Calculated properties

Fm-3m SrTe(100) on R-3m KNdTe2(10-14) | r2SCAN+rVV10 | ideal work of separation (W_sep) 0.797 J m⁻² | shortest interatomic distance across the interface 3.25 Å | interface dipole -0.220 eV
P6/mmm SrPd5(10-10) on I-42m Cu2ZnGeSe4(001) | r2SCAN+rVV10 (remark: this method failed a lab check: work of separation) | ideal work of separation (W_sep) 1.58 J m⁻²